compound & space group & method & result \\
\hline
Tl2CuVCl6 & P-3m1 & r2SCAN+U+rVV10 & electrons per atom (filled shells, Tl 6s) 2.0; band centre from the valence band top (filled shells, Tl 6s) -4.52 eV; electrons per atom (filled shells, Tl 6p) 0.7; electrons per atom (filled shells, Cu 3d) 9.7; band centre from the valence band top (filled shells, Cu 3d) -0.99 eV; electrons per atom (filled shells, V 3d) 3.5 \\
P63/mmc V2AlC(0001) on Pnma NiSi(111) & - & r2SCAN+rVV10 & work of separation 5.06 J/m²; shortest distance across 2.37 Å; contact potential 0.163 eV \\